WCu6SiSe8 (F-43m, no. 216) by r2SCAN meta-GGA => enthalpy of formation -0.38 eV per atom
Na3Ag3As2 (sodium silver arsenide) (R-3m, no. 166) by DFT (PBE) => enthalpy of formation -0.29 eV per atom
LaRh intermetallic (Cmcm, no. 63) by DFT (PBEsol) => enthalpy of formation -0.67 eV per atom; vs experiment: formation enthalpy = -113 kJ/mol (298 K, high temperature calorimetry)
CuGaF6 (R32) by DFT (PBE) => enthalpy of formation -1.93 eV per atom
FeHfF6 (iron hafnium fluoride) (P-1, no. 2) by r2SCAN meta-GGA => enthalpy of formation -3.42 eV per atom
NaTlCdF6 (sodium thallium cadmium fluoride) (I4mm, no. 107) by r2SCAN meta-GGA => enthalpy of formation -2.38 eV per atom
Tm4Nb2O11 (thulium niobium oxide) (P-1, no. 2) by DFT (PBE) => enthalpy of formation -3.29 eV per atom
NaBaNbO4 (P-3m1) by DFT (PBE) => enthalpy of formation -2.55 eV per atom
Li2SrCaH6 (lithium strontium calcium hydride) (Fm-3m, no. 225) by r2SCAN meta-GGA => enthalpy of formation -0.58 eV per atom
Ca2RhNbO6 (calcium rhodium niobium oxide) (P2_1/m, no. 11) by r2SCAN meta-GGA => enthalpy of formation -2.66 eV per atom
CaSiH (R-3m) by r²SCAN+rVV10 => enthalpy of formation -0.54 eV per atom
SrLaAu4 intermetallic (Imm2, no. 44) by r2SCAN meta-GGA => enthalpy of formation -0.83 eV per atom